With MACE-MPA-0+D3(BJ) (machine-learned potential), we obtain for TeAs2 (P-3m1) (+1.5% uniaxial strain along [1-100]) a volume of 24.4 Å³ per atom.
Calculations on AgAu4Sn (F-43m) with r²SCAN+rVV10 yield a volume of 19.4 Å³ per atom.